Computed values

We ran LAK on Be11Al2Si11P24 in P1 and found that its conventional cell volume is 827.5 Å³ and its number of atoms in the cell is 48.

When AgCa2GaSe4 in I-42m is calculated with r²SCAN, the conventional cell volume is 479.6 Å³, the number of atoms in the cell is 16 and the volume per atom is 29.97 Å³.

We ran r²SCAN on Ti3Pd4Si4 in Immm and found that its conventional cell volume is 329.4 Å³, its number of formula units Z is 2 and its volume per atom is 14.97 Å³.

When SrAg2Bi2 in P4/nmm is calculated with PBEsol, the conventional cell volume is 274.2 Å³ and the number of atoms in the cell is 10.

When Pt3SSe3Te2 in P3m1 is calculated with rVV10, the conventional cell volume is 207.2 Å³ and the number of formula units Z is 1.

When wurtzite CdSe in P63mc is calculated with MACE-MPA-0+D3(BJ) (machine-learned potential), the conventional cell volume (Z = 2) is 115.9 Å³.

We ran PBEsol on NiSbSe in Pmn21 and found that its conventional cell volume is 113.8 Å³ and its number of formula units Z is 2.

When YScCd in I4mm is calculated with LAK, the conventional cell volume is 163.6 Å³ and the number of formula units Z is 2.